formula; space group; method; square root of the Fermi-surface average of v_F² [10⁵ m/s]; a-axis plasma frequency [eV]; plasma frequency along the b axis [eV]; ħω_p,c [eV]
GaAl2C; P63/mmc; DFT (r2SCAN); 10.48; 6.50; 6.50; 3.29
ReIr3; P63/mmc; DFT (r2SCAN); 4.45; 5.80; 5.80; 5.50
orthorhombic Y₂Zn₃; #71; DFT (r2SCAN); 4.27; 2.95; 4.00; 5.20